Within r2SCAN, Be₂PtTi₂ [P4/mbm, no. 127] is found to have a volume of 12.6 Å³ per atom.
BaSr3Bi2O [I4mm] was studied in r2SCAN + spin-orbit coupling (remark: The undoped crystal's own electrons and holes change the coefficient by 10 μV/K or more up to 10¹⁹ per cm³ at 900 K, and the second set's often at heavier doping and lower temperature too. Those values hang on the gap, and on giving electrons and holes the same relaxation time. r2SCAN usually makes a gap too narrow. HSE06 gives these bands a gap of 0.68 eV), where its intrinsic σ/τ at 300 K equals 3.3e-05 ×10¹⁸ per Ω m s, its intrinsic σ/τ at 600 K equals 0.017 ×10¹⁸ per Ω m s and its intrinsic σ/τ at 900 K equals 0.17 ×10¹⁸ per Ω m s.
SnCa₄P [P4/mmm, no. 123] was studied in r2SCAN, where its main component Vzz of the EFG tensor at P equals -0.51 ×10²¹ V/m² and its EFG asymmetry parameter η at the P site equals 0.00.
UBi₂Cs₃Te₆ [C2/m, no. 12] was studied in r2SCAN+rVV10, where its ΔE_hull equals 0.0 meV atom⁻¹, its cohesive energy equals 3.28 eV per atom, its density ρ equals 6.16 g cm⁻³ and its heat of formation with spin-orbit effects included equals -0.859 eV per atom.
Within r2SCAN, Ba8Si6Bi [Pbcn] is found to have an electronic density of states N(EF) with SO coupling of 0.10 per eV per atom.
Within HSE06+D3(BJ), Re₃Ta₃S₁₁Cl [P1, no. 1] (two dopants in close proximity) (remark: doubtful: the average over energy may be far from the value at the Fermi level itself, and can even change the other way) is found to have a density of states within about 0.4 eV of the Fermi energy of 0.106 states/eV per atom.
NbB6 [R-3m] was studied in r2SCAN, where its density ρ equals 4.51 g cm⁻³, its formation energy ΔEcp relative to the most competing phases equals 82 meV atom⁻¹, its cohesive energy equals 6.49 eV per atom and its DOS at EF equals 0.09 per eV per atom.
In₆Ba₄O₁₃ [Iba2, no. 45] was studied in HSE06 + spin-orbit coupling, where its undoped a-axis Seebeck coefficient at 900 K equals -159 uV/K, its undoped b-axis Seebeck coefficient at 900 K equals -1041 uV/K and its Sc (undoped, 900 K) equals -114 uV/K.
Within HSE06, NbBiSrO₆ [P-31c, no. 163] is found to have a calculated VBM–CBM gap of 3.00 eV.
Al₂Au₄Cu₃ [C2/m, no. 12] was studied in r2SCAN, where its ε″ (interband, 0.5 eV) equals 109, its ε″ (interband, 0.75 eV) equals 69, its ε″ (interband, 1 eV) equals 33, its ε″ (interband, 1.25 eV) equals 17, its ε″ (interband, 1.5 eV) equals 12 and its ε″ (interband, 2 eV) equals 10.
CuNaRb₃SiAs₃ [P-6, no. 174] was studied in r2SCAN+rVV10, where its enthalpy of formation equals -0.44 eV per atom.
Within r2SCAN, Sn₄Pd₃La₂Ge [P-4m2, no. 115] is found to have an energy width ΔE of the hyperbolic window of 0.00 eV and an average interband ε₂ between 800 and 2500 nm of 35.
Within r2SCAN, BaMn2Ru4O11 [P63mc] is found to have a compression modulus of 157 GPa.
The carbon-carbon pair (CB–CN) in BN [F-43m, no. 216] was studied in HSE06, where its complex binding energy (isolated defects minus complex) for Fermi level at the valence band maximum equals 0.85 eV, its complex binding energy (isolated defects minus complex) for Fermi level in the middle of the gap equals 2.07 eV, its complex binding energy (isolated defects minus complex) for Fermi level at the conduction band minimum equals 0.77 eV and its complex binding energy (isolated defects minus complex) for neutral defects equals 6.34 eV.
Within r2SCAN+rVV10, Pt₂SrBa₃ [C2/m, no. 12] is found to have an average Bader volume per Ba atom of 42.4 Å^3, an average Bader volume per Sr atom of 39.6 Å^3 and an average Bader volume per Pt atom of 44.8 Å^3.
La2Zn5In3 [Ibam] was studied in r2SCAN, where its density of states at the Fermi energy equals 0.30 per eV per atom.
Within r2SCAN, the Ta₅Si₃/Si(111) metal-semiconductor junction, with Cl segregated at the interface is found to have an interface energy E_int of 1.26 J m-2.
Within r2SCAN+rVV10 with HSE06 band edges, WSi2N4 on phosphorene is found to have a band offset CBM(WSi₂N₄) − CBM(phosphorene) of 0.851 eV.
Within r2SCAN, Zn₄MoV [F-43m, no. 216] is found to have a volume of 13.9 Å³ per atom.
MnCuF₆ [P-1, no. 2] was studied in r2SCAN+U, where its net magnetic moment μ equals 0.00 μ_B/atom.
cubic NiAl(110) covered by cubic TiC(100) was studied in r2SCAN+rVV10, where its work of separation per unit area equals 2.47 J m-2, its minimum atom–atom distance between film and substrate equals 1.96 Å and its work function of TiC minus that of NiAl equals -0.276 eV.
Within r2SCAN, the (1 1 0) surface of GaO [P4₁2₁2, no. 92] (outermost layer O, subsurface GaO, from the bulk band edges) is found to have an E_vac − E_VBM of 6.11 eV.
Cd₃Hg₂Se₅ [P3₁21, no. 152] was studied in r2SCAN+rVV10, where its net magnetic moment μ equals 0.00 μ_B/atom.
Within r2SCAN+rVV10, Sr2Ca2P2O [I4/mmm] is found to have an enthalpy of formation of -1.96 eV per atom.